First-principles data

Formula  Symmetry  Functional  Result
Pt6Sn2B  C2/m, monoclinic  r2SCAN  unit cell volume 289.8 Å³; number of atoms in the cell 18
Mg2Sn2GeO8  C2/m, monoclinic  r2SCAN  unit cell volume 322.5 Å³; number of formula units Z 2; volume per atom 12.41 Å³